DFT results

| Formula | Space group | experiment | Functional | Energy above the convex hull [meV per atom] | E_coh [eV/atom] | Density ρ [g/cm^3] | Formation enthalpy with spin-orbit coupling [eV/atom] |
|---|---|---|---|---|---|---|---|
| PoSr | Fm-3m, #225 | density 6.3 g/cm³ (halite type) | r2SCAN+rVV10 | 0.0 | 3.96 | 6.23 | -1.653 |